Calculated properties

Q: What does r²SCAN+rVV10 and r²SCAN give for Se2F (P1)?
A: The largest longitudinal e is 0.63 C/m², the largest longitudinal d is 17.2 pC/N, the size of hydrostatic d is 16.4 pC/N, the largest thickness coupling k2 is 4.7 %, the largest shear thickness coupling k2 is 4.5 % and the largest clamped film e31f is 0.40 C/m².